Calculated properties

Within SevenNet-l3i5 (machine-learned potential), Pt₂ScSi₂ [I4/mmm, tetragonal] (same cell size and shape as ScNi₂Si₂) is found to have a lowest zone-center optical phonon frequency (negative if imaginary) of 90.06 cm-1.

Within r2SCAN, Zn₂IrRh₃ [P4/mmm, tetragonal] is found to have a reflectance at a wavelength of 450 nm of 67 %, a reflectance at a wavelength of 550 nm of 68 %, a reflectance at a wavelength of 633 nm of 69 % and a reflectance at a wavelength of 650 nm of 68 %.

Y₃WO₉B [P6₃, hexagonal] was studied in r2SCAN (remark: signs depend on the cell's orientation), where its electronic term of the EO tensor element r33 equals 0.27 pm/V, its electronic term of the EO tensor element r13 equals -0.01 pm/V, its electronic term of the EO tensor element r41 equals 0.00 pm/V and its electronic term of the EO tensor element r51 equals -0.01 pm/V.

NpKCl₆ [R3̄, rhombohedral] was studied in r2SCAN+rVV10, where its occupation n_3p per K atom equals 6.0, its mean energy of the filled potassium 3p states measured from the valence band edge equals -12.31 eV, its occupation n_6d per Np atom equals 2.4, its occupation n_5f per Np atom equals 3.8, its mean energy of the filled neptunium 5f states measured from the valence band edge equals -1.17 eV and its occupation n_3p per Cl atom equals 5.3.

As measured, Pt3Co (Pm-3m) has an ordered moment of 1.64 μB (Cu3Au type, for Co, atomically ordered). Within LDA, Pt₃Co [Pm3̄m, cubic] is found to have a mean density of states in a window of roughly ±0.2 eV centred on E_F of 1.359 states/eV per atom, an average v_F of 3.306 10⁵ m/s, a spin polarization near E_F of -37.84 % and a highest spin moment of any atom of 1.725 Bohr magnetons.

A nickel atom occupying a germanium lattice site in Sr₃GeO₅ [P4/ncc, tetragonal] was studied in r2SCAN with HSE06 band edges (remark: further charges may be stable), where its ε(0/−1) − E_v equals 1.13 eV, its E_c − ε(0/−1) equals 3.49 eV, its ε(−1/−2) − E_v equals 3.02 eV, its E_c − ε(−1/−2) equals 1.61 eV, its ε(−2/−3) − E_v equals 4.62 eV and its E_c − ε(−2/−3) equals 0.00 eV.

Within PBEsol, In₅Pd₂Zr [I4/mmm, tetragonal] is found to have a formation enthalpy of -0.4 eV/atom.

Within r2SCAN, AuY₄Te [Pnma, orthorhombic] is found to have an yttrium 4d density of states at the Fermi energy per eV per yttrium atom of 0.84, a gold 5d density of states at the Fermi energy per eV per gold atom of 0.063, a tellurium 5s density of states at the Fermi energy per eV per tellurium atom of 0.009 and a tellurium 5p density of states at the Fermi energy per eV per tellurium atom of 0.040.